Simulation summary

Ni4Co2Fe3Mn (Pmm2) | SevenNet-0 (machine-learned potential) | unit cell volume (10 atoms): 108.7 Å³
AuSc2Ge (P2_1/m) | DFT-r2SCAN | unit cell volume: 159.4 Å³ | number of atoms in the cell: 8 | volume per atom: 19.93 Å³
ScF2 (scandium(II) fluoride) (P-3m1) | r²SCAN+rVV10 | unit cell volume: 40.20 Å³ | number of atoms in the cell: 3
tetragonal perovskite TiSnO3 | PET-OMAD-S+D3(BJ) (machine-learned potential) (remark: doubtful: it relaxed to a cell whose proportions differ from the given one's by over 8%) | volume of the unit cell (5 atoms): 60.99 Å³
Ga4Sn3Ge (I-42m) | DFT-PBEsol | unit-cell volume (16 atoms): 343.8 Å³
AlPd (Pnma) | SevenNet-l3i5 (machine-learned potential) | unit cell volume (Z = 4): 117.1 Å³
NaCl-type potassium iodide | vdW-DF2 | conventional cell volume (8 atoms): 367.4 Å³
TaWTiC3 (C2/m) | DFT-PBEsol | volume of the unit cell: 248.3 Å³ | number of formula units Z: 4 | volume per atom: 10.35 Å³
CrB-type YGe | DFT-r2SCAN | cell volume (Z = 4): 181.8 Å³
Ni2Pt3Co2Mn (P4mm) | MACE-MPA-0 (machine-learned potential) | unit cell volume (8 atoms): 105.1 Å³ | volume per atom: 13.14 Å³
ordered Sc0.6Ga0.4N (C2/m) | MACE-MPA-0+D3(BJ) (machine-learned potential) | cell volume: 210.2 Å³ | number of atoms in the cell: 20
AgLi2Y2La (I4mm) | BEEF-vdW | unit cell volume: 628.0 Å³ | number of formula units Z: 4
Ti4V3N8 (R-3m) | DFT-r2SCAN | volume of the unit cell (hexagonal axes): 430.7 Å³ | number of atoms in the cell: 45
Zr3ScN4 (Cmmm) | DFT-r2SCAN | unit-cell volume: 190.1 Å³ | number of atoms in the cell: 16
TiCo3Si2 (P6/mmm) | DFT-PBE | volume of the conventional unit cell (6 atoms): 73.80 Å³ | volume per atom: 12.30 Å³
tetragonal strontium titanium trioxide | DFT (LDA) | unit cell volume: 230.1 Å³ | number of formula units Z: 4